Simulation summary

TiNbAl2 [P4/mmm]
functional: r2SCAN
cell volume V: 196.8 Å³
number of formula units Z: 3

SrYPt2Zn2 [P-3m1]
functional: LDA
volume of the unit cell: 121.9 Å³
number of formula units Z: 1
volume per atom: 20.32 Å³

Sc2SnN [Immm]
functional: HSE06
volume of the unit cell: 159.6 Å³
number of atoms in the cell: 8

antifluorite Mg2Sn [Fm-3m]
functional: OFR2
unit cell volume: 300.7 Å³
number of formula units Z: 4

Co4GeBi [P-6m2]
functional: SevenNet-0 (machine-learned potential)
unit cell volume (Z = 1): 82.06 Å³

CaInVF6 [P312]
functional: r2SCANh
volume of the unit cell (Z = 1): 159.8 Å³
volume per atom: 17.75 Å³

Cu2AgZn [Pmmn]
functional: r2SCAN
volume of the unit cell (8 atoms): 107.4 Å³

NiAs-type ZrTe [P63/mmc]
functional: PBE
cell volume (4 atoms): 96.84 Å³

Sr3CuFe2O6 [P4/mmm]
functional: LDA
unit cell volume (12 atoms): 147.4 Å³

TaTi3 [Fm-3m]
functional: EAM (force field)
volume of the unit cell: 284.3 Å³
number of formula units Z: 4

CuIn3P2Te2 [P-4m2]
functional: r2SCAN
volume of the unit cell: 223.2 Å³
number of formula units Z: 1
volume per atom: 27.90 Å³

Mg2Mo3O8 [C2/m]
functional: HSE06
unit cell volume: 280.4 Å³
number of formula units Z: 2

full-Heusler VCo2Sn
functional: PBEsol
unit cell volume: 209.1 Å³
number of atoms in the cell: 16

In4AlN2As3 [C2]
functional: PET-MAD-S 1.6 (machine-learned potential)
unit cell volume (Z = 2): 419.8 Å³

La5CoPb3 [P6_3/mcm]
functional: PBE
unit cell volume (Z = 2): 578.2 Å³
volume per atom: 32.12 Å³

InSnO2 [R-3m]
functional: r2SCAN
conventional cell volume (hexagonal axes, 12 atoms): 189.3 Å³

BaMoO4 (barium molybdate) [I4_1/amd]
functional: PET-MAD-S 1.6 (machine-learned potential)
conventional cell volume (24 atoms): 456.9 Å³

IrOs2Te6 [Pbca]
functional: r2SCAN
unit cell volume: 806.0 Å³
number of atoms in the cell: 36

CaSn2S4 [Cmmm]
functional: r2SCAN+rVV10
volume of the unit cell (Z = 2): 323.4 Å³

NaAgSc2Te3Se [P4/mmm]
functional: PET-MAD-S 1.6 (machine-learned potential)
conventional cell volume (Z = 1): 205.6 Å³

Sc2AgSn [Fm-3m]
functional: HSE06
volume of the conventional unit cell: 339.0 Å³
number of formula units Z: 4

CuScW2O8 [P-1]
functional: r2SCAN
unit cell volume: 142.9 Å³
number of formula units Z: 1

Li2ZnTiO4 [I-4]
functional: r2SCAN
cell volume (Z = 2): 178.7 Å³

Hf2ZrVN4 [Pmm2]
functional: PBE
remark: doubtful
cell volume (8 atoms): 89.76 Å³